r²SCAN+U+rVV10 gives monoclinic Hg2MnCl6 (#12) an electron m* (∥ b) of 0.40 m₀, an effective mass of electrons in the [101] direction of 0.43 m₀ and an effective mass of electrons at an angle of 23° to [10−1] of 0.48 m₀.